Calculated properties

NpMgNaCl6 (No. 163)
functional: HSE06
calculated VBM–CBM gap: 3.93 eV

Ba3Sr3Sb2N2 (P63/mmc)
functional: r2SCAN+rVV10
formation energy per atom: -1.14 eV atom⁻¹

CuGdO2 (No. 194)
functional: r²SCAN
lowest q = 0 optical phonon frequency ν_opt (minus sign if imaginary): 28.99 1/cm

AlPSe4 (P-42c)
functional: r2SCAN+rVV10
NN P–Se separation: 2.23 Å
NN Al–Se separation: 2.40 Å

Hg2Zn2TeS3 (Cm)
functional: HSE06
calculated VBM–CBM gap: 0.49 eV

V2TaSiC4 (No. 156), at 4.5 gigapascals
functional: HSE12s
cell volume per atom: 11.3 Å³/atom

GaNi7Sb2 (No. 139)
functional: r²SCAN
density of states at the Fermi level: 0.53 per eV per atom

AuKCl4 (No. 14), neutral point defect K_i, 24-atom supercell
functional: r2SCAN+D3(BJ)
calculated largest energy gap near the Fermi level: 2.652 eV
calculated ε(lowest unoccupied) − ε(highest occupied): 0.000 eV

Sn4Pd2Ca3 (No. 12)
functional: r²SCAN
DOS at EF with SOC: 0.45 per eV per atom

ScCuBaTeSe2 (No. 63), n-type conduction
functional: r2SCAN with spin–orbit coupling
remark: The undoped crystal's own electrons and holes change the coefficient by 10 μV/K or more up to 10¹⁸ per cm³ at 600 K and up to 10¹⁹ at 900 K, and the second set's often at heavier doping and lower temperature too. Those values, of which some even have their sign reversed, hang on the gap, and on giving electrons and holes the same relaxation time. r2SCAN usually makes a gap too narrow. HSE06 gives these bands a gap of 0.93 eV
maximum power factor per unit relaxation time (PF/τ) at 300 K: 4.9 ×10¹⁰ W/(m K² s)
maximum power factor per unit relaxation time (PF/τ) at 600 K: 13 ×10¹⁰ W/(m K² s)
maximum power factor per unit relaxation time (PF/τ) at 900 K: 24 ×10¹⁰ W/(m K² s)

NaCd2CrF8 (Cmmm)
functional: r2SCAN+U
E_hull: 32 meV per atom
crystallographic density Dx: 4.50 g/cm^3

Al3GaSbAs3 (No. 160), uniaxial [1-100] strain of -2.4%
functional: r²SCAN
lowest q = 0 optical phonon frequency ν_opt (minus sign if imaginary): 46.61 1/cm

Zn2Hg2MgSe5(1 0 0) surface (No. 119), 8.3 Å slab
functional: HISS
calculated lowest direct band-gap energy E_dir: 2.296 eV

ZnRhCa2 (No. 38)
functional: r²SCAN
worst-axis ρ0λ: 31.8 ×10⁻¹⁶ Ω m²

Ga3CuCa2 (No. 8)
functional: r²SCAN
cell volume per atom: 20.2 Å³/atom

Ga8SbAs7 (F-43m)
functional: r²SCAN
electronic part of the relative permittivity (εel): 12.4
ionic dielectric constant ε_ion: 1.92
optical index n: 3.53
birefringence δ: 0.000
below-bandgap Fresnel reflectance: 0.312
αe: 71.1 Å³ per formula unit

NpBiBr6 (No. 12)
functional: r2SCAN+rVV10
electron effective mass m* (in-plane): 0.58 mₑ
density-of-states mass of conduction electrons: 1.9 mₑ
effective DOS Nc (T = 300 K): 6.4e+19 per cm³
gap to the next-higher conduction band in the same spin channel: 0.14 eV
energy of the opposite-spin conduction band minimum above the CBM: 0.21 eV
hole effective mass mh*: 1.7 mₑ

CaI2 (No. 164)
functional: r2SCANh
formation energy per atom: -1.91 eV atom⁻¹
lab value: formation enthalpy -535 kJ/mol, or -1.85 eV/atom (298 K)

RhRu3 (No. 187)
functional: r²SCAN
hyperbolic spectral bandwidth Δ(ħω): 0.00 eV
mean imaginary dielectric constant ε₂ due to interband transitions at wavelengths of 800 to 2500 nm: 69

YPtAg, (010) film, about 14 Å thick (on the ordered crystal's own axes), with Lu for the outermost Y
functional: TM
DOS within ~0.2 eV of EF: 0.429 states/eV per atom

C6H5O3N (No. 11)
functional: r2SCAN+rVV10
density-of-states mass of conduction electrons: 3.1 mₑ
effective DOS Nc (T = 300 K): 1.4e+20 per cm³
energy separation between the two lowest conduction bands: 0.34 eV
hole effective mass mh*: 3.1 mₑ
m*_DOS,h: 2.9 mₑ
valence band effective density of states Nv at 300 K: 1.2e+20 per cm³

Pt6TiCd (No. 123)
functional: r²SCAN
calculated VBM–CBM gap: 0.00 eV

In2SiTe (I-42d), (110) surface
functional: r2SCAN+rVV10
surface ionisation energy: 4.97 eV

BaSe3 (C2/m)
functional: PBEsol
lowest q = 0 optical phonon frequency ν_opt (minus sign if imaginary): -161.7 1/cm

SrPt4B (P6/mmm)
functional: r²SCAN
Fermi-level DOS projected onto Sr 4d orbitals (per eV per Sr atom): 0.11
Fermi-level DOS projected onto Pt 5d orbitals (per eV per Pt atom): 0.50
Fermi-level DOS projected onto B 2p orbitals (per eV per B atom): 0.18

TiHf2N2 (No. 166)
functional: r2SCAN+rVV10
cell volume per atom: 12.9 Å³/atom

WUKO6 (No. 74)
functional: r2SCAN+U shifted to the HSE06 gap
RI at 589 nm (along a): 2.08
index of refraction for b-polarized light (589 nm): 2.11
c-axis refractive index at 589 nm: 2.11

AlScSr2S5 (No. 36)
functional: r²SCAN
electron Fröhlich coupling constant: 2.10
electron polaron binding energy: 74 meV
effective mass of the electron polaron: 1.0 mₑ
hole polaron coupling constant (Froehlich alpha): 2.78
stabilisation energy of the hole polaron: 100 meV

TbLiGe (No. 189)
functional: r2SCAN with spin–orbit coupling
remark: The undoped crystal's own electrons and holes change the coefficient by 10 μV/K or more up to 10²⁰ per cm³ at 300 K, up to 10²⁰ at 600 K and up to 10²¹ at 900 K, and the second set's often at heavier doping and lower temperature too. Those values, of which some even have their sign reversed, hang on the overlap, and on giving electrons and holes the same relaxation time. r2SCAN can close a real gap. In the DFT code and without spin-orbit coupling, HSE06 gives these bands no gap
undoped Seebeck coefficient α at 300 K (scattering rate ∝ DOS): -75 μV K⁻¹
undoped Seebeck coefficient α at 600 K (scattering rate ∝ DOS): -63 μV K⁻¹
undoped Seebeck coefficient α at 900 K (scattering rate ∝ DOS): -54 μV K⁻¹

UCdSr2O6 (No. 14), hole-type charge carriers
functional: HSE06 with spin–orbit coupling
maximum power factor per unit relaxation time (PF/τ) at 300 K: 19 ×10¹⁰ W/(m K² s)
maximum power factor per unit relaxation time (PF/τ) at 600 K: 35 ×10¹⁰ W/(m K² s)
maximum power factor per unit relaxation time (PF/τ) at 900 K: 40 ×10¹⁰ W/(m K² s)

Mg3RhPd2Ga3 (P-62m), In substituting for Mg, 1 in 9
functional: LDA
DOS within ~0.4 eV of EF: 0.402 states/eV per atom

ordered inverse spinel Ga2MgO4(0 0 1) surface (No. 91), top layer half a plane of Ga, then MgGaO4, from the bulk band edges
functional: r²SCAN
surface electron affinity: 3.07 eV